Simulation summary

Crystal; Symmetry; Method; Result
tetragonal CuLaBaO4; #107; r²SCAN; "C_v(50 K) 30.1 J/(mol K); C_v(100 K) 74.9 J/(mol K); C_v(200 K) 128.1 J/(mol K); C_v(298 K) 149.1 J/(mol K); C_v(600 K) 167.3 J/(mol K); C_v(1000 K) 172.2 J/(mol K)"
GeSbTe3; R-3; r²SCAN+rVV10; "S_vib(50 K) 47.0 J/(mol K); S_vib(100 K) 105.5 J/(mol K); S_vib(200 K) 181.5 J/(mol K); S_vib(298 K) 229.0 J/(mol K); S_vib(600 K) 314.5 J/(mol K); S_vib(1000 K) 378.0 J/(mol K)"
tetragonal SnGa4Sb2Se; #121; r²SCAN+rVV10; "S_vib(50 K) 47.2 J/(mol K); S_vib(100 K) 120.0 J/(mol K); S_vib(200 K) 231.2 J/(mol K); S_vib(298 K) 305.6 J/(mol K); S_vib(600 K) 441.6 J/(mol K); S_vib(1000 K) 542.4 J/(mol K)"
VPdCu; P4/nmm; r²SCAN; "E_above_hull 43 meV/atom; atomization energy per atom 4.35 eV atom⁻¹; density of states at the Fermi level 0.57 per eV per atom; unenhanced Sommerfeld coefficient γ 4.02 mJ/(mol K²); D_calc 9.20 g/cc"
MnPdAu4; C2/m; r²SCAN; "E_above_hull 64 meV/atom; atomization energy per atom 3.68 eV atom⁻¹; density of states at the Fermi level 0.32 per eV per atom; unenhanced Sommerfeld coefficient γ 4.50 mJ/(mol K²); D_calc 15.56 g/cc; spin-orbit-corrected formation energy per atom -0.181 eV atom⁻¹"
monoclinic ordered Mg0.5Hg0.5SnSe2; #10; PET-OMAD-S (machine-learned potential); "minimum optical phonon frequency ω_min at the Γ point (imaginary modes negative) 36.54 1/cm; average linear thermal expansion coefficient at 300 K 22.50 10⁻⁶/K; heat-capacity-weighted average of the mode Grüneisen parameters at 300 K 2.289; isobaric heat capacity at 300 K 101.84 J/(mol K); S_298.15 181.84 J/(mol K)"
orthorhombic CrMoZrN3; #44; PBEsol+DMFT; γ_el 12.072 mJ/(mol K²)
tetragonal Ga7MgBa2; #115; r²SCAN; "E_above_hull 0.0 meV/atom; atomization energy per atom 3.05 eV atom⁻¹; density of states at the Fermi level 0.27 per eV per atom; unenhanced Sommerfeld coefficient γ 6.3 mJ/(mol K²); D_calc 5.69 g/cc"
tetragonal SnCo2Mg; #123; PBEsol+DMFT; γ_el 8.108 mJ/(mol K²)
tetragonal Au4Sr2Ba; #122; r²SCAN; "E_above_hull 70 meV/atom; atomization energy per atom 3.52 eV atom⁻¹; density of states at the Fermi level 0.40 per eV per atom; unenhanced Sommerfeld coefficient γ 6.65 mJ/(mol K²); D_calc 8.80 g/cc; spin-orbit-corrected formation energy per atom -0.728 eV atom⁻¹"
B2 ScAl; Pm-3m; r²SCAN; "average linear thermal expansion coefficient at 300 K 12.22 10⁻⁶/K; heat-capacity-weighted average of the mode Grüneisen parameters at 300 K 1.525; isobaric heat capacity at 300 K 46.34 J/(mol K); S_298.15 52.94 J/(mol K)"
orthorhombic IrZr; #63; r²SCAN; "S_vib(50 K) 8.8 J/(mol K); S_vib(100 K) 27.4 J/(mol K); S_vib(200 K) 56.2 J/(mol K); S_vib(298 K) 74.8 J/(mol K); S_vib(600 K) 108.8 J/(mol K); S_vib(1000 K) 134.2 J/(mol K)"
W2Nb; Cmmm; PBEsol+DMFT; γ_el 3.195 mJ/(mol K²)
tetragonal Mg3Y2; #123; r²SCAN; "E_above_hull 20 meV/atom; atomization energy per atom 2.76 eV atom⁻¹; density of states at the Fermi level 0.58 per eV per atom; unenhanced Sommerfeld coefficient γ 6.80 mJ/(mol K²); D_calc 3.12 g/cc"
orthorhombic FeTaSi; #62; PBEsol+DMFT; γ_el 7.038 mJ/(mol K²)
tetragonal CoRhCaP2; #119; PBEsol+DMFT; γ_el 11.570 mJ/(mol K²)